DFT results

Task: estimate the r2SCAN result for Ba6Sr8Ir (No. 148).
Answer: d ln M/d ln V 0.03 and bulk modulus B 10.6 GPa